DFT results

Si<sub>2</sub>As<sub>2</sub>Te [Cc] | r²SCAN | unit cell volume 501.2 Å³ | number of atoms in the cell 20